Compound; Space group; Case; Theory; Remark; Result
GaAl7O12; R-3; F on O's site, site 18f at 0.0 0.16 0.25, in the growth that favours it most; r2SCAN with HSE06 band edges; further charges may be stable; "formation energy with Fermi level at valence band top (charge +1) -2.91 eV; formation energy with Fermi level at valence band top (charge -1) 10.54 eV"
cubic Ba2HoPaO6; No. 225; -; r²SCAN; 4f levels left out; "energy above hull 0.0 meV/atom; density 7.53 g/cm³"
monoclinic C7H2F4N2O; No. 14; -; r2SCAN+rVV10; -; "electrons per atom (filled shells, N 2p) 3.7; band centre from the valence band top (filled shells, N 2p) -6.45 eV; electrons per atom (filled shells, F 2p) 5.2; band centre from the valence band top (filled shells, F 2p) -6.32 eV"
triclinic PuI2F4; No. 2; -; r2SCAN+rVV10; -; volume 22.4 Å³/atom
cubic MgHf3; No. 221; -; r²SCAN; -; energy of the cheapest swap of two unlike atoms 0.27 eV
β-gallia-structured Ga2O3 (100) with a Ca (001) overlayer; -; -; r2SCAN+rVV10; this method failed its lab check; "work of separation 1.54 J/m²; work of adhesion (at most twice the metal's surface energy) 1.10 J/m²; contact angle 0 degrees"
Sr2InIrO6; P21/c; -; r²SCAN; -; "hole mass (at 27° from the normal to the bc plane) 5.3 m_e; hole mass (along b) 6.8 m_e; hole mass (at 7° from [10−1]) 13 m_e"
monoclinic CaAu2Al3; No. 12; -; r²SCAN; -; bulk modulus 93 GPa
trigonal K2Mg2Si2O7; No. 162; (0001)-oriented surface, terminated by half a layer of K2O over Si; r²SCAN; -; "filled surface states above valence top 1.31 eV; tensile surface stress averaged over directions 0.4 N/m"
triclinic As2Te2S; No. 2; -; HSE06 + spin-orbit coupling; -; "undoped conductivity over relaxation time (best conducting, 600 K) 0.015 ×10¹⁸ per Ω m s; undoped conductivity over relaxation time (best conducting, 900 K) 0.31 ×10¹⁸ per Ω m s; undoped conductivity over relaxation time (second, 600 K) 0.0043 ×10¹⁸ per Ω m s; undoped conductivity over relaxation time (second, 900 K) 0.070 ×10¹⁸ per Ω m s; undoped conductivity over relaxation time (third, 600 K) 0.0016 ×10¹⁸ per Ω m s; undoped conductivity over relaxation time (third, 900 K) 0.027 ×10¹⁸ per Ω m s"
cubic FeN; No. 216; -; r²SCAN; -; mean electron effective mass 0.97 m_e
monoclinic NiCu5Al4; No. 8; Va(Cu)[0] center (next to 6 Al, 4 Cu and 2 Ni), 30-atom cell; r²SCAN; -; "mean outward shift of the defect site's first shell of neighbours -0.037 Å; largest shift of a host atom 0.255 Å"
tetragonal Nb3Au2; No. 139; +3% uniaxial strain along [100]; HSE06; -; lowest optical phonon at the zone centre (negative if imaginary) 90.44 cm⁻¹
monoclinic Bi2AlO4F; No. 12; -; SevenNet-0 (machine-learned potential); -; lowest optical phonon at the zone centre (negative if imaginary) 33.28 cm⁻¹
triclinic CsKSiOS2; No. 2; -; r2SCAN+rVV10 shifted to the HSE06 gap; -; "refractive index at long wavelengths 1.81; electronic permittivity 3.27; refractive index at 589 nm 1.85; birefringence at long wavelengths 0.145; birefringence at 589 nm 0.164; Abbe number 29"
monoclinic Fe3O2F5; No. 14; -; HSE06; -; formation energy -2.35 eV/atom